Calculated properties

rVV10 gives monoclinic IrRuSe<sub>4</sub> (space group P2/m) a volume of the unit cell (Z = 1) of 125.2 Å³ and a volume per atom of 20.86 Å³.
BEEF-vdW predicts that In2Ga2PAs3 (space group F-43m) has a volume of the unit cell of 1685 Å³ and a number of formula units Z of 8.
r2SCANh gives AuIn7Ga24P32 (space group P-42m) a volume of the unit cell of 1364 Å³, a number of formula units Z of 1 and a volume per atom of 21.32 Å³.
GGA-PBEsol predicts that TiTa4Nb5 (space group P4/mmm) has a volume of the unit cell (10 atoms) of 174.8 Å³.
GGA-PBEsol predicts that monoclinic AgAu<sub>3</sub>Br<sub>3</sub>I (space group Cm) has a volume of the unit cell of 496.7 Å³, a number of formula units Z of 2 and a volume per atom of 31.04 Å³.
r2SCAN meta-GGA predicts that monoclinic S<sub>5</sub>SrY<sub>4</sub> (space group C2/m) has a volume of the unit cell of 442.2 Å³, a number of atoms in the cell of 20 and a volume per atom of 22.11 Å³.
HSEsol gives MgVO2 (space group R-3m) a volume of the unit cell (hexagonal axes) of 111.8 Å³, a number of formula units Z of 3 and a volume per atom of 9.320 Å³.
rev-vdW-DF2 gives TiSn (space group I4/mmm) a volume of the unit cell of 177.4 Å³ and a number of atoms in the cell of 8.
GGA-PBE predicts that cubic Ga<sub>4</sub>Ni<sub>4</sub>Sr<sub>3</sub> (space group I-43m) has a volume of the unit cell (22 atoms) of 436.9 Å³.
r2SCAN+rVV10 predicts that tetragonal AuHfInO<sub>5</sub> (space group P42<sub>1</sub>2) has a volume of the unit cell of 362.2 Å³ and a number of atoms in the cell of 32.
GGA-PBEsol predicts that tetragonal AlGaS<sub>4</sub>Sr (space group P4/nbm) has a volume of the unit cell (Z = 2) of 320.6 Å³ and a volume per atom of 22.90 Å³.
MACE-MPA-0 (machine-learned potential) predicts that monoclinic As<sub>3</sub>Ga<sub>5</sub>P<sub>2</sub> (space group Cm) has a volume of the unit cell of 449.5 Å³, a number of formula units Z of 2 and a volume per atom of 22.47 Å³.
r2SCAN meta-GGA gives orthorhombic Nb<sub>3</sub>Ta<sub>2</sub>W (space group Cmmm) a volume of the unit cell (Z = 2) of 211.1 Å³ and a volume per atom of 17.59 Å³.
RPBE gives tetragonal BrI<sub>5</sub>K<sub>2</sub>Os (space group I4mm) a volume of the unit cell (18 atoms) of 779.4 Å³.
r2SCAN meta-GGA gives rhombohedral Al<sub>2</sub>Li<sub>3</sub>MgZn<sub>6</sub> (space group R3m) a volume of the unit cell (hexagonal axes, 36 atoms) of 574.5 Å³.
PET-OMAD-S (machine-learned potential) predicts that tetragonal Si<sub>2</sub>Sr has a volume of the unit cell of 264.3 Å³ and a number of formula units Z of 4.
r2SCAN meta-GGA gives orthorhombic Lu<sub>2</sub>Ni<sub>3</sub> (space group Cmce) a volume of the unit cell of 325.2 Å³ and a number of formula units Z of 4.
r2SCAN meta-GGA predicts that tetragonal Cu<sub>3</sub>Ga<sub>3</sub>Se<sub>8</sub>Sn (space group P-4) has a volume of the unit cell of 351.0 Å³ and a number of formula units Z of 1.
GGA-PBEsol predicts that L12 Au<sub>3</sub>Pd has a volume of the unit cell of 65.36 Å³ and a number of atoms in the cell of 4.
GGA-PBEsol gives trigonal HgSSeZn (space group P3m1) a volume of the unit cell (4 atoms) of 95.56 Å³ and a volume per atom of 23.89 Å³.
r2SCAN meta-GGA predicts that orthorhombic Ga<sub>2</sub>STe (space group Fmmm) has a volume of the unit cell (32 atoms) of 816.9 Å³ and a volume per atom of 25.53 Å³.
SCAN+rVV10 predicts that monoclinic Al<sub>2</sub>InP<sub>3</sub> (space group Cc) has a volume of the unit cell (Z = 4) of 523.2 Å³ and a volume per atom of 21.80 Å³.
rev-vdW-DF2 gives orthorhombic CdPbSe<sub>2</sub> (space group Pmn2<sub>1</sub>) a volume of the unit cell (8 atoms) of 219.5 Å³.
r2SCAN+U gives monoclinic CrFeLi<sub>2</sub>O<sub>8</sub>P<sub>2</sub> (space group P2<sub>1</sub>/m) a volume of the unit cell (Z = 2) of 295.7 Å³.
HSE12s gives rhombohedral Au<sub>2</sub>GaPtSc<sub>4</sub> (space group R-3m) a volume of the unit cell (hexagonal axes) of 456.5 Å³ and a number of formula units Z of 3.
GGA-PBE gives Sc2LaAlO6 (space group R3) a volume of the unit cell (hexagonal axes) of 368.3 Å³ and a number of formula units Z of 3.
DFT-LDA gives tetragonal MgPbS<sub>2</sub> (space group P-4m2) a volume of the unit cell (4 atoms) of 108.9 Å³.
WC predicts that tetragonal Cl<sub>2</sub>ILi<sub>3</sub> (space group I4/mmm) has a volume of the unit cell of 241.3 Å³ and a number of formula units Z of 2.
BLYP predicts that YbP (space group Fm-3m) has a volume of the unit cell (8 atoms) of 188.4 Å³.
r2SCAN meta-GGA predicts that monoclinic Mg<sub>2</sub>S<sub>6</sub>Tl<sub>3</sub>U (space group C2/m) has a volume of the unit cell (Z = 2) of 577.0 Å³.
r2SCAN+rVV10 predicts that hexagonal AlDyO<sub>3</sub> (space group P6<sub>3</sub>cm) has a volume of the unit cell of 346.8 Å³ and a number of formula units Z of 6.
vdW-DF2 predicts that LiLuF4 (space group I41/a) has a volume of the unit cell (Z = 4) of 293.3 Å³ and a volume per atom of 12.22 Å³.